Simulation summary

r2SCAN run on TlNi3O6 (space group Cmcm) finished: unit-cell volume (Z = 4) = 525.6 Å³, volume per atom = 13.14 Å³
PET-MAD-S 1.6 (machine-learned potential) run on BeCdPo2 (space group Pmn21) finished: unit-cell volume (8 atoms) = 247.5 Å³
r²SCAN+D4 run on MgBe2N2 (space group P-3m1) finished: unit-cell volume (5 atoms) = 37.50 Å³
HSE06 run on MgPb2Sn2Se5 (space group R3m) finished: unit-cell volume (hexagonal axes) = 804.0 Å³, number of atoms in the cell = 30
r²SCAN+D3(BJ)-ATM run on CsLuSe2 (space group P63/mmc) finished: unit-cell volume = 245.8 Å³, number of formula units Z = 2, volume per atom = 30.72 Å³
r2SCAN run on La3Ru (space group Pnma) finished: unit-cell volume (Z = 4) = 498.2 Å³, volume per atom = 31.14 Å³
r2SCAN run on Li2TiTeO6 (space group R3) finished: unit-cell volume (hexagonal axes) = 295.5 Å³, number of atoms in the cell = 30, volume per atom = 9.850 Å³
r2SCAN run on Ti3InO (space group Cmcm) finished: unit-cell volume = 297.8 Å³, number of formula units Z = 4